Simulation summary

* ScNb0.75Ta0.25O4 in P2/c, random alloy: HSE06 E_c(k ≈ (0.44, 0, 0.47)) − E_VBM 5.29 eV, E_c(k ≈ (0.33, 0, 0.37)) − E_VBM 5.34 eV, E_c(k ≈ (0.49, 0.5, 0.25)) − E_VBM 5.40 eV, E_c(k ≈ (0, 0.5, 0.33)) − E_VBM 5.40 eV, E_c(k ≈ (0.37, 0, 0.05)) − E_VBM 5.52 eV, E_c(k ≈ (0.49, 0.31, 0.03)) − E_VBM 5.55 eV
* Cu2CdSnTe2S2 in I-42m, random alloy: HSE06 E_g to the CB edge at the BZ-boundary k-point (0.5, 0.5, 0) 1.12 eV
* CuxAg1−xGaTe2 (x = 0.65) in I-42d, tetragonal, random solid solution: HSE06 E_g to the CB edge at the BZ-boundary k-point (0.5, 0.5, 0) 1.59 eV
* Cu2ZnSn0.375Ge0.625S4 in Pmn2_1, orthorhombic, random solid solution: HSE06 E_c(k ≈ (0, 0, 0.34)) − E_VBM 1.94 eV
* Cu0.5Ag0.5AlTe2 in I-42d, random alloy: HSE06 E_g to the CB edge at the BZ-boundary k-point (0.5, 0.5, 0) 2.45 eV, E_c(k ≈ (0.06, 0, 1)) − E_VBM 2.61 eV